orthorhombic BNaO<sub>7</sub>P<sub>2</sub> (space group Pcca, #54) was studied in DFT-r2SCAN, where its magnetic moment per formula unit equals 0.00 μB.

Within DFT-r2SCAN, monoclinic intermetallic Tb<sub>2</sub>PtCu (space group P2<sub>1</sub>/m, #11) (remark: 4f moments left out) is found to have a magnetic moment per formula unit of 0.00 μB.

Within DFT-PBEsol, Ta2Mn7FeCd2 (space group Pm) (remark: another spin order may be lower) is found to have a magnetic moment per formula unit of 5.67 μB.

Within DFT-r2SCAN, orthorhombic tantalum vanadium germanide (TaV<sub>2</sub>Ge<sub>6</sub>) (space group C222, #21) is found to have a magnetic moment per formula unit of 0.86 μB.

Within r2SCAN+rVV10, MoSb2 (space group C2/m) is found to have a magnetic moment per formula unit of 0.00 μB.

cubic lithium barium phosphide (LiBaP<sub>7</sub>) (space group P2<sub>1</sub>3, #198) was studied in r2SCANh, where its magnetic moment per formula unit equals 0.00 μB.

CrSn12 (space group Im-3) was studied in DFT-r2SCAN (remark: another spin order may be lower), where its magnetic moment per formula unit equals 3.70 μB.

tetragonal Cs<sub>4</sub>S<sub>4</sub>Si (space group P4<sub>2</sub>/nmc, #137) was studied in DFT-r2SCAN, where its magnetic moment per formula unit equals 0.00 μB.

Within TASK, orthorhombic CNaNpO<sub>5</sub> (space group Pmn2<sub>1</sub>, #31) is found to have a magnetic moment per formula unit of 2.0 μB.

Within DFT-r2SCAN, chalcopyrite-type LiN<sub>2</sub>P is found to have a magnetic moment per formula unit of 0.00 μB.

Within r2SCAN+D4, hexagonal I<sub>2</sub>Mo<sub>3</sub>S<sub>6</sub> (space group P-62m, #189) is found to have a magnetic moment per formula unit of 0.00 μB.

Within DFT-PBE, MnP-type PW is found to have a magnetic moment per formula unit of 0.00 μB.

Within DFT-PBE, orthorhombic intermetallic LuRhIn (space group Pnma, #62) is found to have a magnetic moment per formula unit of 0.00 μB.

rutile-type CoF<sub>2</sub> was studied in DFT-PBEsol (remark: other calculations of this phase find no net moment), where its magnetic moment per formula unit equals 3.0 μB.

Within r2SCAN+U, cubic mercury iron oxide (HgFe<sub>2</sub>O<sub>4</sub>) (space group Fd-3m, #227) is found to have a magnetic moment per formula unit of 0.00 μB.

Within DFT-r2SCAN, Rh2GaAl (space group Fm-3m) is found to have a magnetic moment per formula unit of 0.00 μB.

MgZn2BeTe4 (space group I-4) was studied in r2SCAN+rVV10, where its magnetic moment per formula unit equals 0.00 μB.

Within rev-vdW-DF2, Pt11PS24 (space group R-3) is found to have a magnetic moment per formula unit of 0.00 μB.

monoclinic rubidium vanadium oxide (Rb<sub>3</sub>VO<sub>4</sub>) (space group P2<sub>1</sub>/m, #11) was studied in DFT-r2SCAN, where its magnetic moment per formula unit equals 0.00 μB.

Within r2SCAN+rVV10, Cu3SF (space group P-1) (remark: the magnetic order is undecided) is found to have a magnetic moment per formula unit of 0.41 μB.

Within DFT-r2SCAN, Bi2Te (space group P-3m1) is found to have a magnetic moment per formula unit of 0.00 μB.

Rb2CuTaTe2Se2 (space group C2/c) was studied in r2SCAN+rVV10, where its magnetic moment per formula unit equals 0.00 μB.

Within r2SCAN+rVV10+SOC, ReNb₂S₂Se₄ (space group P3m1, #156) (remark: another spin order may be lower) is found to have a magnetic moment per formula unit of 0.96 μB.

Fe2CoNi2 (space group I4/mmm) was studied in DFT-r2SCAN (remark: another spin order may be lower), where its magnetic moment per formula unit equals 8.46 μB.